r²SCAN+rVV10 run on Cs2Th2As3 (#166) finished: barrier to sliding = 0.03 meV/Å², barrier to sliding, at the harder gap if there are two = 0.03 meV/Å²
r²SCAN with HSE06 band edges run on NASICON NaSn2(PO4)3 (#167), substitutional nitrogen on the oxygen site, site 36f at 0.02 0.21 0.19, in the growth that favours it most finished: formation energy with Fermi level in mid gap = 2.78 eV
r²SCAN+U run on K3Ca2VF9 (#164) finished: magnetic moment = 0.20 μB per atom
r²SCAN with HSE06 band edges run on double perovskite strontium aluminum niobate, substitutional fluorine on the oxygen site, in the growth that favours it most (remark: further charges may be stable) finished: formation energy with Fermi level at valence band top (charge +1) = -2.68 eV, formation energy with Fermi level at valence band top (charge 0) = 1.03 eV